{"compound": "GaAl2MoTe6", "space_group": "C2", "method": "r2SCAN+rVV10", "unit-cell volume (80 atoms) [Å³]": 2622}
{"compound": "Ca4Ta2O9", "space_group": "No. 176", "method": "r2SCANh+SOC", "unit cell volume (30 atoms) [Å³]": 414.1}
{"compound": "WRh2", "space_group": "No. 69", "method": "r2SCAN", "unit-cell volume [Å³]": 173.1, "number of atoms in the cell": 12}
{"compound": "Ca2Co3Cu", "space_group": "No. 166", "method": "HSE06", "volume of the unit cell (hexagonal axes, Z = 3) [Å³]": 320.5}
{"compound": "Li3Mg6Sb3N2", "space_group": "P-3m1", "method": "r2SCAN+rVV10", "unit cell volume [Å³]": 252.6, "number of atoms in the cell": 14}
{"compound": "ZrZnAsN", "space_group": "Pmmn", "method": "r2SCAN", "cell volume V [Å³]": 141.7, "number of formula units Z": 2}
{"compound": "BaTe3", "space_group": "No. 12", "method": "PBEsol", "volume of the conventional unit cell (Z = 2) [Å³]": 285.4}
{"compound": "Sr3SnO", "space_group": "P63/mmc", "method": "r2SCAN", "unit cell volume [Å³]": 279.5, "number of formula units Z": 2}
{"compound": "AgSi2BO6", "space_group": "C2/c", "method": "r2SCAN", "cell volume V (Z = 4) [Å³]": 469.6}
{"compound": "K2IrBr6", "space_group": "No. 128", "method": "r2SCAN", "unit cell volume [Å³]": 549.5, "number of atoms in the cell": 18, "volume per atom [Å³]": 30.53}
{"compound": "TmAu2", "space_group": "No. 139", "method": "revPBE", "unit cell volume (Z = 2) [Å³]": 125.9, "volume per atom [Å³]": 20.99}
{"compound": "Ti4V2Au5C5", "space_group": "No. 194", "method": "r2SCAN", "conventional cell volume [Å³]": 404.5, "number of formula units Z": 2}
{"compound": "In3AlSb4", "space_group": "No. 156", "method": "SCAN+rVV10", "volume of the conventional unit cell [Å³]": 264.1, "number of atoms in the cell": 8}
{"compound": "Mg5RhPd5Pb", "space_group": "Pmmm", "method": "r2SCAN", "cell volume V (Z = 2) [Å³]": 389.8, "volume per atom [Å³]": 16.24}
{"compound": "KNaRuOsO6", "space_group": "No. 148", "method": "r2SCAN+rVV10", "cell volume (hexagonal axes) [Å³]": 799.2, "number of formula units Z": 6}
{"compound": "YSc4AlN6", "space_group": "No. 99", "method": "PBEsol", "cell volume V (12 atoms) [Å³]": 137.0, "volume per atom [Å³]": 11.42}